Compound & Space group & Functional & Remark & Result \\
\hline
Li4Ti5O12 & C2/c & HSE06 & - & magnetic moment 0.00 μB/formula unit \\
NF$_{3}$·HF & P$\bar{1}$ & r²SCAN+rVV10 & - & total magnetic moment 0.00 μB/formula unit \\
AgInZrTe4 & P4/nmm & r²SCAN+rVV10 & - & net moment per formula unit 0.00 μB \\
CdZnTe2 & I-42d & r²SCANh & - & net magnetic moment 0.00 μB per formula unit \\
HfVO$_{4}$ & I$\bar{4}$m2 & GGA-PBEsol & another spin order may be lower & magnetic moment 0.99 μB/formula unit \\
Eu$_{2}$Rh$_{2}$Al$_{8}$Si$_{3}$Ge & I4mm & GGA-PBEsol & another spin order may be lower & net moment m per formula unit 13.65 μ_B \\
NaSbSe$_{2}$ & R$\bar{3}$m & r²SCAN+rVV10 & - & total spin moment 0.00 μB per formula unit \\
VSnS2Se2 & P-3m1 & rev-vdW-DF2+SOC & another spin order may be lower & net magnetic moment 1.02 μB per formula unit \\
SrSbFeMnO$_{6}$ & R3 & PBE+U & another spin order may be lower & net moment per formula unit 8.0 μB \\
RbNa(BF$_{4}$)$_{2}$ & P$\bar{3}$ & r²SCAN & - & magnetic moment per formula unit 0.00 μB \\
CaScAsF$_{2}$ & P3m1 & HSEsol & - & total magnetic moment 0.00 μB per formula unit \\
Ba$_{3}$Mn$_{2}$Cd$_{4}$Sb$_{6}$ & I4/mmm & r²SCAN+rVV10 & - & total spin moment 0.00 μB per formula unit \\
W$_{2}$Al & P4$_{2}$/mnm & r²SCAN & - & net magnetic moment 0.00 μB/formula unit \\
PbPtO2 & Imma & HSE06 & - & total magnetic moment 0.00 μB per formula unit \\
CaCo$_{7}$F$_{16}$ & I422 & HSE06 & - & magnetic moment 3.00 μB per formula unit \\
TiNbO$_{4}$ & I$\bar{4}$m2 & r²SCAN+rVV10 & - & total spin moment per formula unit 0.74 μB \\
MAB phase Mn2AlB2 & Cmmm & r²SCAN & - & total spin moment 0.00 μB per formula unit \\
Li$_{2}$CrO$_{3}$ & P$\bar{1}$ & r²SCAN+U & the magnetic order is undecided & total spin moment per formula unit 0.67 μB \\
NBBF (NaBe$_{2}$(BO$_{3}$)F$_{2}$) & C2 & HSE06 & - & total spin moment 0.00 μB/formula unit \\
IrCo$_{5}$ & Cm & GAM & another spin order may be lower & total magnetic moment 9.23 μB/formula unit \\
Co$_{3}$Pd$_{2}$Pt$_{3}$ & P3m1 & GGA-PBEsol & another spin order may be lower & total magnetic moment 7.42 μB per formula unit \\
ThPt$_{12}$ & Immm & r²SCAN & - & total spin moment 0.00 μB per formula unit \\
La$_{2}$Mn$_{3}$O$_{9}$ & P$\bar{3}$c1 & r²SCAN & - & magnetic moment 0.00 μB/formula unit \\
Li$_{6}$Ir$_{2}$Zn & R$\bar{3}$m & r²SCAN & - & net magnetic moment 0.00 μB per formula unit \\